Calculations on NaTiO(AsO<sub>4</sub>) (P2<sub>1</sub>/c, No. 14) (evaluated at temperature T = 300 K) with r2SCAN yield a frequency below which heat is carried (50%) of 66 cm-1 and a frequency below which heat is carried (90%) of 416 cm-1.
With r2SCAN, we obtain for Ni<sub>4</sub>Si (Cmmm, No. 65) a bulk modulus of 230 GPa.
Calculations on cubic K<sub>2</sub>SiF<sub>6</sub>(110) on a cubic NaCl(110) substrate, lattice match 2 with r²SCAN+rVV10 with HSE06 band edges yield a valence offset (film less substrate) of -3.56 eV and a conduction offset (film less substrate) of -0.0449 eV.
Calculations on C8H12BrNO3 (P1) with r²SCAN+rVV10 yield an energy above hull of 326 meV/atom, a cohesive energy of 4.41 eV/atom and a density of 1.79 g/cm³.
Calculations on TiCo6Ga5 (Cmmm) with r2SCAN yield a net magnetic moment of 0.00 μB per atom.
Calculations on Y<sub>3</sub>NiPt<sub>2</sub>Sn<sub>3</sub> (P-62m, No. 189) with r2SCAN yield a plasma frequency of 3.04 eV, a rms Fermi velocity of 5.13 ×10⁵ m/s, a resistivity times mean free path of 28.0 ×10⁻¹⁶ Ω m², a lowest plasma frequency of 2.47 eV, a highest plasma frequency of 3.94 eV and a resistivity times mean free path along best axis of 17.0 ×10⁻¹⁶ Ω m².
With r2SCAN, we obtain for Na<sub>2</sub>CdRh<sub>2</sub>O<sub>6</sub> (C2/m, No. 12) a net magnetic moment of 0.18 μB per atom.
With r2SCAN, we obtain for InAsS<sub>2</sub> (C2/m, No. 12) a calculated band gap of 1.22 eV.
With r2SCAN, we obtain for the (10-10) surface of hexagonal MnNiGe (P63/mmc) (ending in NiGe over 2 Mn) a work function of 4.89 eV.
Calculations on Fd-3m MgAl2O4(111) on C2/c BiO2(100) with r²SCAN+rVV10 yield a work of separation of 2.52 J/m², a shortest distance across of 1.71 Å and an interface dipole of -1.34 eV.
Calculations on YScV<sub>2</sub>O<sub>8</sub> (I-4m2, No. 119) with r2SCAN yield a distance to the next valence band of 0.11 eV.
With r²SCAN+rVV10, we obtain for AgInTe<sub>2</sub> (I-42d, No. 122) (temperature: 300) a lattice thermal conductivity in its best direction at 300 K by the Boltzmann equation in r2SCAN of 1.68 W/(m K), a mean lattice thermal conductivity with one isotope of each element at 300 K by the Boltzmann equation in r2SCAN of 1.59 W/(m K), a share of the heat-carrying phonons' scattering that is by four-phonon collisions at 300 K by the Boltzmann equation in r2SCAN of 35.0 %, a free path beyond which half of the heat is carried at 300 K by the Boltzmann equation in r2SCAN of 91.2 nm, a lattice thermal conductivity along a at 300 K by the Boltzmann equation in r2SCAN of 1.54 W/(m K) and a lattice thermal conductivity along b at 300 K by the Boltzmann equation in r2SCAN of 1.54 W/(m K). When it is measured, the thermal conductivity is 0.015 W/(cm K) (chalcopyrite).
With r2SCAN, we obtain for BaBiAlO<sub>4</sub> (P2<sub>1</sub>/m, No. 11) an electron Frohlich coupling of 3.87, an electron polaron binding of 174 meV and a mean longitudinal polar phonon of 42 meV.
With r²SCAN+rVV10, we obtain for PbZnO<sub>2</sub>(OH)<sub>2</sub> (P2<sub>1</sub>/c, No. 14) a bulk modulus of 136 GPa.
With r²SCAN with spin–orbit coupling, we obtain for electrons in Cu3TaTe4 (P-43m) (remark: The undoped crystal's own electrons and holes change the coefficient by 10 μV/K or more up to 10¹⁸ per cm³ at 900 K, and the second set's often at heavier doping and lower temperature too. Those values hang on the gap, and on giving electrons and holes the same relaxation time. r2SCAN usually makes a gap too narrow. HSE06 gives these bands a gap of 1.58 eV) a highest power factor over relaxation time (300 K) of 14 ×10¹⁰ W/(m K² s), a highest power factor over relaxation time (600 K) of 28 ×10¹⁰ W/(m K² s) and a highest power factor over relaxation time (900 K) of 37 ×10¹⁰ W/(m K² s).
Calculations on huntite-type YSc<sub>3</sub>(BO<sub>3</sub>)<sub>4</sub> with r2SCAN yield an electronic permittivity of 3.44, an ionic permittivity of 8.92, a refractive index of 1.85, a birefringence of 0.080, a reflectance below the gap of 0.090 and an electronic polarisability of 23.1 Å³ per formula unit.
With r²SCAN+rVV10, we obtain for Cu2Hg2O5 (P1) a density of 9.24 g/cm³ and an energy above competing phases of 36 meV/atom.
With HSE06, we obtain for Ag5H4F (R-3m) a calculated smallest direct gap of 0.712 eV and a hole mass (harmonic mean over directions) of 0.261 m_e.
With PBEsol+D3, we obtain for a sheet of LaH2I (P-3m1) (2 layers) a cleavage energy of 0.36 J/m².
With r²SCAN+U, we obtain for NiV<sub>2</sub>O<sub>6</sub> (C2/m, No. 12) (evaluated at temperature T = 300 K) a cubic forces at classical thermal displacements percent of harmonic of 15, a four phonon percent of heat carrying phonons scattering of 9 and a tunnelling percent of conductivity of 9.
Calculations on the tetragonal XeF<sub>2</sub>(101)/tetragonal MgF<sub>2</sub>(100) interface, lattice match 2 with r²SCAN+rVV10 yield a work of separation of 0.367 J/m², a shortest distance across of 2.07 Å and an interface dipole of -1.25 eV.
With HSE06, we obtain for LiZnSiO<sub>3</sub>(OH) (P2<sub>1</sub>, No. 4) a calculated least direct gap of 6.20 eV.
Calculations on KMg<sub>4</sub>Bi<sub>3</sub> (P4/mmm, No. 123) with r²SCAN shifted to the HSE06 gap with spin–orbit coupling yield a calculated onset above band gap of 0.37 eV, an onset of direct absorption at 10 per μm of 1.72 eV, a direct absorption at 589 nm of 18 per μm and an efficiency of an ideal solar cell 0.5 μm thick by direct absorption of 6.9 %.
With PBEsol, we obtain for AuAg (R-3m, No. 166) a formation energy of -0.05 eV per atom. When Ag0.5Au0.5 (alloy, Fm-3m) is measured, the formation enthalpy is -0.95 kcal/mol, or -0.0412 eV/atom (solid solution).